Simulation summary

Q: What does MACE-MPA-0+D3(BJ) (machine-learned potential) give for Ga3AlN3P (R3m) (Cm order with 50% unlike pairs)?
A: The relative energy E_rel (reference: R3m ordering) is -0.001 meV/atom.